Simulation summary

PtHf$_5$Sn$_6$S$_{24}$ (P$\bar{3}$1m)
functional: rev-vdW-DF2
total magnetic moment: 0.00 μB/formula unit

Ca$_2$TiS$_4$ (Cmmm)
functional: DFT-PBEsol
total magnetic moment: 0.00 μB/formula unit

W$_2$Cr$_3$B$_4$ (P2$_1$/c)
functional: DFT-r2SCAN
total magnetic moment: 0.00 μB/formula unit

BaCdSbP (P4/nmm)
functional: DFT-PBEsol
total magnetic moment: 0.00 μB/formula unit

BaRh2O4 (Fd-3m)
functional: DFT-r2SCAN
total magnetic moment: 0.00 μB/formula unit

NiNb$_3$Se$_6$ (P6$_3$22)
functional: DFT-PBE
total magnetic moment: 0.00 μB/formula unit

CrNi$_6$Sn (P4/mmm)
functional: mBEEF
total magnetic moment: 3.75 μB/formula unit

Tc2N (P63/mmc)
functional: DFT-r2SCAN
total magnetic moment: 0.00 μB/formula unit

Sb2IBrF4 (Pm)
functional: r2SCAN+rVV10
total magnetic moment: 0.00 μB/formula unit

CaNiSi2O6 (C2/c)
functional: DFT-PBE
remark: other calculations of this phase find no net moment
total magnetic moment: 2.0 μB/formula unit

IrRhCo$_2$ (R$\bar{3}$m)
functional: DFT-PBEsol
remark: another spin order may be lower
total magnetic moment: 3.90 μB/formula unit

Hf$_5$MnSn$_3$ (P6$_3$/mcm)
functional: DFT-PBE
total magnetic moment: 0.14 μB/formula unit

Y5CuIn4 (P4/mmm)
functional: DFT-r2SCAN
total magnetic moment: 0.00 μB/formula unit

BaC2O4F2 (Ccce)
functional: DFT-r2SCAN
total magnetic moment: 0.00 μB/formula unit

NaLi$_2$BN$_2$ (I4mm)
functional: DFT-r2SCAN
total magnetic moment: 0.00 μB/formula unit

Th$_8$C (Fm$\bar{3}$m)
functional: r2SCAN+rVV10
total magnetic moment: 0.00 μB/formula unit

InCrO2 (R-3m)
functional: DFT-r2SCAN
remark: other calculations of this phase find no net moment
total magnetic moment: 2.99 μB/formula unit

Fe2Co3Ge (P-3m1)
functional: PBEsol+SOC
total magnetic moment: 10.00 μB/formula unit

TiZn$_4$ (Imma)
functional: DFT-PBEsol
total magnetic moment: 0.00 μB/formula unit

Mn$_2$Co$_3$Ni$_3$ (P$\bar{4}$m2)
functional: DFT-PBEsol
remark: another spin order may be lower
total magnetic moment: 9.47 μB/formula unit

FePd$_2$PtNi$_4$ (Pmmm)
functional: r2SCAN+rVV10
remark: another spin order may be lower
total magnetic moment: 7.41 μB/formula unit

MnAu$_3$ (I4/mmm)
functional: optB86b-vdW
remark: not the ground state
total magnetic moment: 4.29 μB/formula unit

Fe$_9$Co$_2$Cu (P4/mmm)
functional: DFT-r2SCAN
total magnetic moment: 28.19 μB/formula unit

copper(I) sulfide (P4$_3$2$_1$2)
functional: DFT-HSE06
total magnetic moment: 0.00 μB/formula unit

LaYNi$_2$Te$_5$ (P1)
functional: r2SCAN+rVV10
total magnetic moment: 0.00 μB/formula unit

MgAl$_2$SiC$_3$ (Pmn2$_1$)
functional: DFT-r2SCAN
total magnetic moment: 0.00 μB/formula unit

WVO$_4$ (Pmn2$_1$)
functional: r2SCAN+rVV10
remark: another spin order may be lower
total magnetic moment: 2.13 μB/formula unit

CuPdP$_2$O$_7$ (C2/c)
functional: r2SCAN+U
total magnetic moment: 1.00 μB/formula unit

RuFeZn$_4$ (Pmmm)
functional: optB88-vdW
remark: another spin order may be lower
total magnetic moment: 1.96 μB/formula unit

Zr$_7$WMo$_8$O$_{32}$ (I$\bar{4}$2m)
functional: r2SCAN+U
total magnetic moment: 18.00 μB/formula unit

UAu$_2$ (P6/mmm)
functional: GAM
remark: not the ground state
total magnetic moment: 3.37 μB/formula unit

Bi$_2$AlFeO$_6$ (R3)
functional: mBJ
remark: not the ground state
total magnetic moment: 5.0 μB/formula unit